Calculated properties

Formula	Symmetry	System	Functional	Remark	Result
CaYIr	F-43m	-	HSE06	-	theoretical band gap 0.00 eV
Ag2CuPdF6	P21/c	-	r2SCAN+U	-	average volume per atom 13.2 Å3/atom
ZnTe	F-43m	Al on Zn's site next to Cl on Te's site	HSE06	Al_Zn–Cl_Te(-2) can rearrange into a lower defect; the host may rearrange around Al_Zn–Cl_Te(-2); Al_Zn–Cl_Te can rearrange into a lower defect	total magnetization for charge state q = -2 0 Bohr magnetons
ScIn2	Cmmm	-	r²SCAN	-	CIELAB lightness L* 82; CIELAB a* (+ red, − green) 0.00; b* value 1; C* 1
Ga2Al3P2N3	R3m	-	PET-MAD-S 1.6 (machine-learned potential)	-	min. optical phonon freq. at Γ (imag. as negative) 68.95 cm^-1
ZnIn2Bi	P4/mmm	-	r2SCAN+rVV10	-	formation energy 0.12 eV/atom
Zr11N12	P-31m	-	r²SCAN	-	average volume per atom 12.9 Å3/atom
half-Heusler MgCuSb	F-43m	holes	HSE06 + SOC	-	thermopower S with 1e+18 carriers/cm³ at 300 K -1 uV/K; thermopower S with 1e+19 carriers/cm³ at 300 K 0 uV/K; thermopower S with 1e+20 carriers/cm³ at 300 K 1 uV/K; thermopower S with 1e+21 carriers/cm³ at 300 K 10 uV/K
KNiNpS3	Cmcm	-	HSE06	-	theoretical E_g (direct) 1.96 eV
VOF	Cmmm	-	r2SCAN+U	-	net magnetic moment μ 0.00 Bohr magnetons per atom
PtCu6	R-3m	Ag substituting for Pt, 1 in 4	PBEsol	-	density of states N(E) averaged over approximately E_F ± 0.4 eV 0.304 states/eV per atom
Hf2CoAs2	P63/mmc	-	r²SCAN	-	CIELAB lightness L* 78; CIELAB a* (+ red, − green) 3; b* value 3; C* 4